Task: estimate the HSE06 result for Eu₂MgSi₂O₇ (P4̄2₁m, No. 113).
Answer: calculated minimum direct band gap 2.25 eV

Task: estimate the HSE06 result for KV₄O₈ (C2/m, No. 12).
Answer: calculated minimum direct band gap 1.51 eV